When Pm-3m TiIr3(110) on Fm-3m Cu(111), fit 4 is calculated with r2SCAN+rVV10, the work of separation is 3.80 J m-2, the minimum distance across the interface d_min is 2.39 Å and the contact potential difference Φ(TiIr3) − Φ(Cu) is -0.0989 eV.